MS-B86bl predicts that titanium palladium antimonide (TiPd2Sb) [#123] has a mean atomic volume of 16.5 A^3/atom. DFT-HSE06 predicts that yttrium iridium boride (YIr3B2) [#191] has a softest optical mode frequency at q = 0 (negative if unstable) of 61.77 cm-1. r2SCAN+rVV10 predicts that FeTaTe4 [Pmn21] has a Fermi-level DOS projected onto Fe 3d orbitals (per eV per Fe atom) of 0.38, a Fermi-level DOS projected onto Ta 5d orbitals (per eV per Ta atom) of 0.35, a Fermi-level DOS projected onto Te 5s orbitals (per eV per Te atom) of 0.008 and a Fermi-level DOS projected onto Te 5p orbitals (per eV per Te atom) of 0.23. r2SCAN+rVV10 predicts that yttrium indium sulfide (YInS3) [#40] has an E_exf per unit area of 11.3 meV/Å², a layer exfoliation energy (ΔE_exf) of 30 meV atom⁻¹, an exfoliation energy relative to a lower-energy bulk stacking of 15.9 meV/Å², an ionization potential of the 2D sheet of 7.11 eV and a 1L electron affinity of 4.36 eV. r2SCAN+rVV10 shifted to the HSE06 gap gives rubidium strontium plutonium bromide (Rb2SrPuBr8) [#10] a computed optical absorption onset relative to Eg of 0.14 eV, a direct optical absorption onset E_onset at 10 μm⁻¹ of 4.20 eV, a direct-transition absorption coefficient α(589 nm) of 4.7 per μm and a η_max of an ideal 0.5 μm thick solar cell (direct transitions only) of 24.3 %. r2SCAN+rVV10 gives C10H12ClNO [#2] an E_hull of 180 meV atom⁻¹, a cohesive energy Ec of 4.76 eV atom⁻¹ and a ρ_calc of 1.43 g/cc. DFT-r2SCAN gives MgNi5Ga2 intermetallic [#139] a σ_abs/V for a small spherical nanoparticle in water at λ = 400–700 nm of 25 μm²/μm³ and a σ_abs/V for a small spherical nanoparticle in water at λ = 700–1350 nm of 6.1 μm²/μm³. r2SCAN+rVV10 predicts that LiIr4Al3 intermetallic [#139] has a total magnetic moment per atom of 0.00 μB/atom.